First-principles data

[r²SCAN] tetragonal Y2AsSe in I41/amd, #141: energy above hull = 0.0 meV/atom, cohesive energy = 5.39 eV/atom, states at Fermi level = 0.33 per eV per atom, unenhanced Sommerfeld coefficient = 3.08 mJ/(mol K²), density = 5.67 g/cm³
[r²SCAN] Zr2MoIn in P4/mmm: energy above hull = 9 meV/atom, cohesive energy = 5.13 eV/atom, states at Fermi level = 0.55 per eV per atom, unenhanced Sommerfeld coefficient = 5.24 mJ/(mol K²), density = 7.98 g/cm³